## In3Al2P2As3 (Imm2)
r2SCAN results
enthalpy of formation: -0.47 eV per atom

## HfPtZn2 (Cmcm)
r2SCAN results
enthalpy of formation: -0.59 eV per atom

## C7H2NBr3 (P21/m)
r2SCAN+rVV10 results
enthalpy of formation: 0.18 eV per atom

## LaYZn2Ge2 (P63/mmc)
r2SCAN results
enthalpy of formation: -0.77 eV per atom

## Y5Au4Al (P4/mmm)
PBEsol results
enthalpy of formation: -0.78 eV per atom

## Cu2OSe (I-42d)
optB88-vdW results
remark: doubtful: it includes the strain energy of another functional's geometry
enthalpy of formation: -0.37 eV per atom

## SnHgS2 (P-3m1)
PBEsol results
enthalpy of formation: -0.27 eV per atom

## Fe₂O₄Tm (C2/m)
r2SCAN+U results
enthalpy of formation: -2.45 eV per atom

## Hf₂O₇Ti₂ (C2/m)
r2SCAN results
enthalpy of formation: -3.34 eV per atom

## 211 MAX phase AlCTa₂
BEEF-vdW results
enthalpy of formation: -0.52 eV per atom

## FSe₂Y (P2₁)
r2SCAN+rVV10 results
enthalpy of formation: -2.40 eV per atom

## MgY2Rh (P4/mmm)
HSE06 results
enthalpy of formation: -0.57 eV per atom